Calculated properties

AgLiO2 (space group Pnma) | r²SCAN+rVV10 | unit cell volume: 187.5 Å³ | number of atoms in the cell: 16 | volume per atom: 11.72 Å³
TeZn | DFT-PBEsol | unit cell volume (8 atoms): 223.5 Å³ | volume per atom: 27.94 Å³
RbLi2ScSb2 (space group P-3m1) | MACE-MPA-0 (machine-learned potential) | unit cell volume: 164.6 Å³ | number of formula units Z: 1
Br3Ru (space group C2/m) | rVV10 | unit cell volume: 422.5 Å³ | number of formula units Z: 4
RbLiWO4 (space group P63) | AM05 | unit cell volume (Z = 2): 266.1 Å³ | volume per atom: 19.00 Å³
BaO3Sr2 (space group Immm) | DFT (LDA) | unit cell volume (Z = 2): 220.8 Å³
double perovskite Ba2NaO6Re | DFT-PBEsol | unit cell volume (Z = 4): 570.0 Å³
AsNiSe (space group P213) | PET-OMAD-S (machine-learned potential) | unit cell volume: 193.6 Å³ | number of formula units Z: 4